Calculations on orthorhombic Fr2MnTiS4 (Fddd) with r²SCAN+rVV10 shifted to the HSE06 gap yield a refractive index in the long-wavelength limit of 2.05, an electronic part of the relative permittivity (εel) of 4.21, a refractive index at a wavelength of 589 nm of 2.15, a long-wavelength birefringence of 0.196, a birefringence at 589 nm of 0.239 and a direct optical absorption onset E_onset at 1 μm⁻¹ of 2.82 eV.

With r²SCAN shifted to the HSE06 gap, we obtain for tetragonal K2AgNpO6 (I4/mmm) a refractive index in the long-wavelength limit of 2.56, an electronic part of the relative permittivity (εel) of 6.58, a refractive index at a wavelength of 589 nm of 3.40, a long-wavelength birefringence of 0.761, a birefringence at 589 nm of 1.747 and a direct optical absorption onset E_onset at 1 μm⁻¹ of 2.11 eV.

Calculations on rhombohedral KPaN2 (R-3m) with r²SCAN shifted to the HSE06 gap yield a refractive index in the long-wavelength limit of 2.36, an electronic part of the relative permittivity (εel) of 5.55, a refractive index at a wavelength of 589 nm of 2.48, a long-wavelength birefringence of 0.370, a birefringence at 589 nm of 0.439 and an Abbe number of 14.

Calculations on cubic Ag3TaS4 (P-43m) with r²SCAN+rVV10 shifted to the HSE06 gap yield a refractive index in the long-wavelength limit of 2.27, an electronic part of the relative permittivity (εel) of 5.14, a refractive index at a wavelength of 589 nm of 2.40, an Abbe number of 12, a direct optical absorption onset E_onset at 1 μm⁻¹ of 3.30 eV and a calculated absorption edge offset above Eg of 0.53 eV.

Calculations on orthorhombic NiSe2O5 (Pbcn) with r²SCAN+U shifted to the HSE06 gap yield a refractive index in the long-wavelength limit of 2.01, an electronic part of the relative permittivity (εel) of 4.03, a refractive index at a wavelength of 589 nm of 2.06, a long-wavelength birefringence of 0.092, a birefringence at 589 nm of 0.097 and an Abbe number of 27.

Calculations on tetragonal Ca2PbSnTe4 (P4/mmm) with r²SCAN+rVV10 shifted to the HSE06 gap yield a refractive index in the long-wavelength limit of 4.05, an electronic part of the relative permittivity (εel) of 16.4, a refractive index at a wavelength of 589 nm of 4.49, a long-wavelength birefringence of 0.253, a birefringence at 589 nm of 1.489 and a direct optical absorption onset E_onset at 1 μm⁻¹ of 0.90 eV.

Calculations on K3Cr(OH)6 (R-3c) with r²SCAN+U shifted to the HSE06 gap yield a refractive index in the long-wavelength limit of 1.59, an electronic part of the relative permittivity (εel) of 2.54, a refractive index at a wavelength of 589 nm of 1.61, a long-wavelength birefringence of 0.049, a birefringence at 589 nm of 0.052 and an Abbe number of 47.

With r²SCAN shifted to the HSE06 gap, we obtain for tetragonal NaEuW2O8 (I-4) a refractive index in the long-wavelength limit of 1.96, an electronic part of the relative permittivity (εel) of 3.84, a refractive index at a wavelength of 589 nm of 2.01, a long-wavelength birefringence of 0.042, a birefringence at 589 nm of 0.049 and an Abbe number of 22.

Calculations on triclinic CsCrNpS4 (P-1) with r²SCAN+rVV10 shifted to the HSE06 gap yield a refractive index in the long-wavelength limit of 2.83, an electronic part of the relative permittivity (εel) of 7.99, a refractive index at a wavelength of 589 nm of 2.12, a long-wavelength birefringence of 0.933, a birefringence at 589 nm of 0.826 and a direct optical absorption onset E_onset at 1 μm⁻¹ of 1.19 eV.

With r²SCAN+rVV10 shifted to the HSE06 gap, we obtain for triclinic C10H11Cl2N3Pd (P-1) a refractive index in the long-wavelength limit of 1.80, an electronic part of the relative permittivity (εel) of 3.25, a refractive index at a wavelength of 589 nm of 1.84, a long-wavelength birefringence of 0.226, a birefringence at 589 nm of 0.250 and an Abbe number of 26.

With r²SCAN+rVV10 shifted to the HSE06 gap, we obtain for tetragonal Cs3Hg2Br5Cl2 (I4/mmm) a refractive index in the long-wavelength limit of 2.02, an electronic part of the relative permittivity (εel) of 4.06, a refractive index at a wavelength of 589 nm of 2.23, a long-wavelength birefringence of 0.054, a birefringence at 589 nm of 0.134 and a direct optical absorption onset E_onset at 1 μm⁻¹ of 1.83 eV.

With r²SCAN shifted to the HSE06 gap, we obtain for cubic KBaIrH6 (F-43m) a refractive index in the long-wavelength limit of 1.87, an electronic part of the relative permittivity (εel) of 3.49, a refractive index at a wavelength of 589 nm of 1.91, an Abbe number of 30, a direct optical absorption onset E_onset at 1 μm⁻¹ of 4.69 eV and a calculated absorption edge offset above Eg of 0.32 eV.

With r²SCAN+rVV10 shifted to the HSE06 gap, we obtain for rhombohedral K3La3CeSe8 (R-3m) a refractive index in the long-wavelength limit of 2.24, an electronic part of the relative permittivity (εel) of 5.01, a refractive index at a wavelength of 589 nm of 2.45, a long-wavelength birefringence of 0.200, a birefringence at 589 nm of 0.327 and a direct optical absorption onset E_onset at 1 μm⁻¹ of 2.41 eV.

With r²SCAN shifted to the HSE06 gap, we obtain for Na2CaPuF8 (I-4m2) a refractive index in the long-wavelength limit of 1.50, an electronic part of the relative permittivity (εel) of 2.25, a refractive index at a wavelength of 589 nm of 1.51, a long-wavelength birefringence of 0.011, a birefringence at 589 nm of 0.012 and an Abbe number of 67.

With r²SCAN shifted to the HSE06 gap+SOC, we obtain for orthorhombic CsRb3I4 (Cmmm) a refractive index in the long-wavelength limit of 1.70, an electronic part of the relative permittivity (εel) of 2.89, a refractive index at a wavelength of 589 nm of 1.74, a long-wavelength birefringence of 0.001, a birefringence at 589 nm of 0.001 and an Abbe number of 26.

With r²SCAN shifted to the HSE06 gap+SOC, we obtain for rhombohedral CaPb2I6 (R-3m) a refractive index in the long-wavelength limit of 2.39, an electronic part of the relative permittivity (εel) of 5.69, a refractive index at a wavelength of 589 nm of 2.69, a long-wavelength birefringence of 0.064, a birefringence at 589 nm of 0.190 and a direct optical absorption onset E_onset at 1 μm⁻¹ of 2.22 eV.

With r²SCAN+rVV10 shifted to the HSE06 gap, we obtain for Rb2GaAlS4 (Fddd) a refractive index in the long-wavelength limit of 1.94, an electronic part of the relative permittivity (εel) of 3.76, a refractive index at a wavelength of 589 nm of 1.99, a long-wavelength birefringence of 0.091, a birefringence at 589 nm of 0.100 and an Abbe number of 25.

Calculations on monoclinic C8H2Cl5N (P21/m) with r²SCAN+rVV10 shifted to the HSE06 gap yield a refractive index in the long-wavelength limit of 1.86, an electronic part of the relative permittivity (εel) of 3.46, a refractive index at a wavelength of 589 nm of 1.92, a long-wavelength birefringence of 0.355, a birefringence at 589 nm of 0.421 and an Abbe number of 18.

With r²SCAN+U shifted to the HSE06 gap, we obtain for rhombohedral MnSiF6 (R-3) a refractive index in the long-wavelength limit of 1.41, an electronic part of the relative permittivity (εel) of 1.99, a refractive index at a wavelength of 589 nm of 1.42, a long-wavelength birefringence of 0.001, a birefringence at 589 nm of 0.001 and an Abbe number of 110.

Calculations on Rb2ReBr4F2 (C2/m) with r²SCAN+rVV10 shifted to the HSE06 gap yield a refractive index in the long-wavelength limit of 1.81, an electronic part of the relative permittivity (εel) of 3.29, a refractive index at a wavelength of 589 nm of 1.87, a long-wavelength birefringence of 0.209, a birefringence at 589 nm of 0.253 and an Abbe number of 18.

With r²SCAN+rVV10 shifted to the HSE06 gap, we obtain for monoclinic RbSnICl2 (P21/m) a refractive index in the long-wavelength limit of 2.11, an electronic part of the relative permittivity (εel) of 4.46, a refractive index at a wavelength of 589 nm of 2.34, a long-wavelength birefringence of 0.607, a birefringence at 589 nm of 1.018 and a direct optical absorption onset E_onset at 1 μm⁻¹ of 2.88 eV.

With r²SCAN+rVV10 shifted to the HSE06 gap, we obtain for rhombohedral CsSmS2 (R-3m) a refractive index in the long-wavelength limit of 2.18, an electronic part of the relative permittivity (εel) of 4.74, a refractive index at a wavelength of 589 nm of 2.28, a long-wavelength birefringence of 0.069, a birefringence at 589 nm of 0.087 and an Abbe number of 14.

Calculations on orthorhombic Cs3Na2Cl5 (Immm) with r²SCAN+rVV10 shifted to the HSE06 gap yield a refractive index in the long-wavelength limit of 1.63, an electronic part of the relative permittivity (εel) of 2.66, a refractive index at a wavelength of 589 nm of 1.65, a long-wavelength birefringence of 0.002, a birefringence at 589 nm of 0.003 and an Abbe number of 49.

With r²SCAN+U shifted to the HSE06 gap, we obtain for monoclinic SrFeF5 (C2/c) a refractive index in the long-wavelength limit of 1.46, an electronic part of the relative permittivity (εel) of 2.14, a refractive index at a wavelength of 589 nm of 1.48, a long-wavelength birefringence of 0.031, a birefringence at 589 nm of 0.035 and an Abbe number of 48.